Simulation summary

DFT-r2SCAN gives Sr5GeAs2 (P21/c) a unit-cell volume of 1060 Å³ and a number of formula units Z of 4.

r2SCAN+U gives Ga2O3 (Ia-3) a cell volume (80 atoms) of 795.2 Å³.

PBE+D3(BJ) predicts that NbWMo2S8 (Imm2) has a cell volume of 421.4 Å³ and a number of formula units Z of 2.

DFT-r2SCAN gives Ta3Ir2 (P4/mmm) a unit cell volume (10 atoms) of 164.5 Å³.

PET-OMat-S (machine-learned potential) predicts that Cu2NiSiO5 (C2/m) has a cell volume V (36 atoms) of 418.1 Å³.

DFT-r2SCAN gives Ca2Au3Zn4Al (P-4m2) a unit cell volume (10 atoms) of 195.2 Å³.

r2SCAN+rVV10 gives TlPt2Se3 (P-3m1) a cell volume (12 atoms) of 277.4 Å³ and a volume per atom of 23.12 Å³.

DFT-r2SCAN gives Mg3ZnTe4 (P-43m) a unit-cell volume of 259.2 Å³, a number of formula units Z of 1 and a volume per atom of 32.40 Å³.

DFT-r2SCAN gives BiScO3 (R3c) a unit cell volume (hexagonal axes, 30 atoms) of 413.7 Å³.

optB88-vdW gives ordered W0.25Mo0.75Se0.25S1.25Te0.5 (Pm) a volume of the unit cell (12 atoms) of 252.5 Å³.

DFT-r2SCAN predicts that Mg2FeTi3N6 (Imma) has a cell volume V of 460.8 Å³ and a number of formula units Z of 4.

r2SCAN+rVV10 gives BaCaI4 (P2/m) a unit-cell volume of 273.4 Å³ and a number of formula units Z of 1.

DFT-PBEsol predicts that In4SiS3 (Pmmm) (remark: doubtful: it relaxed to a cell whose proportions differ from the given one's by over 8%) has a unit cell volume of 171.3 Å³ and a number of atoms in the cell of 8.

r2SCAN+rVV10 predicts that Ge2HfO4 (P42/mbc) has a volume of the unit cell (Z = 4) of 429.7 Å³.

r2SCAN+SOC gives TaIr2Cu (I4/mmm) a cell volume V (Z = 2) of 115.4 Å³.

r2SCAN+rVV10 gives C16H14I2N2 (P21/c) a unit-cell volume of 788.8 Å³ and a number of formula units Z of 2.

DFT-PBEsol gives B2 CuSc a unit cell volume (2 atoms) of 32.85 Å³.

DFT (LDA) gives Sc2InN3 (P2/m) a unit cell volume (12 atoms) of 135.4 Å³.

MACE-MPA-0 (machine-learned potential) gives Sn2STe (Pm) a cell volume V of 123.9 Å³ and a number of atoms in the cell of 4.

PBE+U predicts that Bi2Fe2Ga2O9 (Pbam) has a unit cell volume (30 atoms) of 418.5 Å³.

DFT-r2SCAN predicts that LiHoTe2 (R-3m) has a cell volume V (hexagonal axes) of 343.3 Å³ and a number of atoms in the cell of 12.

PBEsol+D3(BJ) predicts that epsilon-indium monoselenide has a volume of the unit cell (Z = 4) of 221.4 Å³.

TM gives CoPtPdNi5 (P4/mmm) a cell volume V (Z = 1) of 93.62 Å³ and a volume per atom of 11.70 Å³.

MACE-MPA-0 (machine-learned potential) gives Sr3InGaSn2 (Imm2) a unit-cell volume of 457.7 Å³ and a number of formula units Z of 2.

EAM (force field) gives Co2Pd3Ni3 (Pm) a volume of the conventional unit cell of 101.2 Å³ and a number of atoms in the cell of 8.

DFT-r2SCAN predicts that Hf2Rh3In2 (Pn-3m) has a unit-cell volume (14 atoms) of 260.3 Å³.

DFT-PBEsol predicts that AgAuSn8 (P2/c) has a unit cell volume of 498.9 Å³ and a number of formula units Z of 2.

DFT-r2SCAN predicts that FeCu2Ga3 (P4/mmm) has a unit cell volume (Z = 1) of 75.79 Å³ and a volume per atom of 12.63 Å³.

r2SCAN+rVV10 predicts that Ge3Se7 (C2221) has a conventional cell volume of 2212 Å³, a number of formula units Z of 8 and a volume per atom of 27.65 Å³.

r2SCAN+D3(BJ) predicts that C18H12Cl4 (P-1) has a unit-cell volume of 397.7 Å³, a number of formula units Z of 1 and a volume per atom of 11.70 Å³.

DFT-r2SCAN gives CuAu5 (P-62m) a cell volume V of 100.7 Å³ and a number of atoms in the cell of 6.

DFT-PBE predicts that Cs2Na2Te (P63/mmc) has a conventional cell volume of 574.5 Å³, a number of atoms in the cell of 10 and a volume per atom of 57.45 Å³.